With a dielectric-dependent hybrid with spin–orbit coupling, we obtain for La0.5Y0.5ScO3/KNbO3 on SrTiO3(001) a valence-band offset (La0.5Y0.5ScO3 minus KNbO3) of 0.0726 eV, a calculated Eg(La0.5Y0.5ScO3) of 6.37 eV and a calculated Eg(KNbO3) of 2.98 eV.

Calculations on HgLi2Se2 (I4/mmm, no. 139) with sX-LDA yield a calculated direct band gap of 1.014 eV.

Calculations on InGa4 (C2/m, no. 12) with PBEsol yield a minimum optical phonon frequency ω_min at the Γ point (imaginary modes negative) of 52.66 cm-1, an electron-phonon interaction constant lambda of 1.141 and an electron mean free path at 300 K of 5.107 nm.

Calculations on free carriers (electrons) in Al2SiSe (I-42d, no. 122) with HSE06 with spin–orbit coupling yield a thermoelectric power at 900 K and a carrier density of 1e+18 cm⁻³ of -612 μV/K, a thermoelectric power at 900 K and a carrier density of 1e+19 cm⁻³ of -415 μV/K, a thermoelectric power at 900 K and a carrier density of 1e+20 cm⁻³ of -228 μV/K and a thermoelectric power at 900 K and a carrier density of 1e+21 cm⁻³ of -87 μV/K.